First-principles data

According to PET-OMat-S (machine-learned potential), Mg4ZnTe5 (space group I-4m2) has a lowest optical-branch frequency at the BZ center (negative for an imaginary mode) of 34.70 cm-1, a mean phonon thermal conductivity κph at a temperature of 300 K of 8.396 W/m·K, a lattice thermal conductivity perpendicular to the c axis at 300 K of 9.330 W/m·K and a lattice thermal conductivity (κxx + κyy + κzz)/3 at 300 K with one isotope per element of 8.642 W/m·K.

At the r²SCAN level, RuPtGa2 (space group P4/mmm) shows a N(EF) with SOC of 0.24 per eV per atom.

At the MACE-MPA-0 (machine-learned potential) level, NbNi4Al5 (space group P4/mmm) shows an elastic modulus C44 of 124.0 GPa, a νH of 0.305, an aggregate compressional wave velocity VP of 6.798 km s⁻¹, a vt (polycrystal) of 3.602 km s⁻¹ and a ΘD (elastic) of 511.1 K.

According to r²SCAN, Bi4Ir6O19 (space group I23) has an average phonon frequency of the Bi atoms of 61 cm-1, an average phonon frequency of the Ir atoms of 196 cm-1 and an average phonon frequency of the O atoms of 441 cm-1.